First-principles data

Crystal, Space group, Functional, Result
t-O2Zr, -, PET-OMat-S (machine-learned potential), volume of the conventional unit cell (6 atoms) 69.35 Å³
Co-Cu-Sn compound CoCu3Sn4, "P-3m1, #164", DFT (PBEsol), unit cell volume (Z = 1) 141.9 Å³
Rb5Na2Ag8V5O20, I-4, r2SCAN+rVV10, unit cell volume 1235 Å³; number of formula units Z 2
beta-GaAlO3, C2/m, DFT (PBE), cell volume (Z = 4) 204.1 Å³; volume per atom 10.20 Å³
O12OsSb6, "R-3, #148", optPBE-vdW, "unit cell volume (hexagonal axes, 57 atoms) 887.3 Å³"
Cs2MgVCl6, P-3m1, r2SCAN+U, volume of the unit cell (10 atoms) 284.3 Å³
(C6H18N2)Cl2, "P-1, #2", r2SCAN+rVV10, unit cell volume 236.0 Å³; number of formula units Z 1
wurtz-stannite Cu2HgS4Si, -, DFT (r2SCAN), volume of the conventional unit cell 307.5 Å³; number of atoms in the cell 16
Mg2Se3Te3Zn4, "P3m1, #156", DFT (r2SCAN), unit-cell volume (Z = 1) 323.9 Å³
CaGe2PtSi, "I4mm, #107", HISS, unit cell volume (Z = 2) 187.3 Å³; volume per atom 18.73 Å³
Cr-Fe-Al compound Cr2FeAl, "Immm, #71", DFT (r2SCAN), cell volume 90.65 Å³; number of atoms in the cell 8
vanadium sulfide (VS), "P-6m2, #187", DFT (r2SCAN), volume of the conventional unit cell 26.54 Å³; number of formula units Z 1; volume per atom 13.27 Å³